DFT results

With DFT (LDA), we obtain for Ag4In4TeSe7 (P1) (remark: doubtful: it includes the strain energy of another functional's geometry) an energy relative to the composition-weighted average of AgInTe2 and AgInSe2 in their P21 forms of 1.871 meV per atom.